Calculated properties

According to r²SCAN+rVV10, Pt4NiCo5 (Cmmm) has a conventional cell volume of 254.0 Å³ and a number of atoms in the cell of 20. According to r²SCAN+U, Rb<sub>3</sub>CaNi<sub>2</sub>F<sub>9</sub> (P-3m1) has a conventional cell volume of 221.0 Å³ and a number of formula units Z of 1. According to LDA, TaW<sub>4</sub>Mo<sub>4</sub> (I4/mmm) has a conventional cell volume of 278.3 Å³, a number of atoms in the cell of 18 and a volume per atom of 15.46 Å³. According to PBE, KCr<sub>2</sub>F<sub>5</sub> (P4/mmm) has a conventional cell volume of 110.9 Å³ and a number of formula units Z of 1.